DFT results

r2SCAN+rVV10 run on orthorhombic Bi2TeS2 in Pnma, orthorhombic finished: unit cell volume = 566.2 Å³, number of atoms in the cell = 20
DFT-PBEsol run on rhombohedral InScO3 in R32, rhombohedral finished: conventional cell volume (hexagonal axes, Z = 6) = 366.4 Å³
PBEsol+U run on tetragonal AuGdMg2 in I4/mmm, tetragonal finished: conventional cell volume = 163.1 Å³, number of atoms in the cell = 8, volume per atom = 20.38 Å³
Tersoff (force field) run on SiO2 in Pna21 finished: cell volume V (Z = 4) = 189.0 Å³
DFT (r2SCAN) run on ScTi2AlC in P4/mmm finished: unit-cell volume = 78.00 Å³, number of formula units Z = 1, volume per atom = 15.60 Å³
DFT-PBEsol run on tetragonal ZnCo3H in P4/mmm, tetragonal finished: conventional cell volume = 45.70 Å³, number of atoms in the cell = 5
optB86b-vdW run on Pd5Ag2S in I4mm finished: volume of the conventional unit cell (Z = 2) = 253.3 Å³
MS-PBEl run on Ba4SrTe5 in R-3m finished: unit-cell volume (hexagonal axes) = 1312 Å³, number of atoms in the cell = 30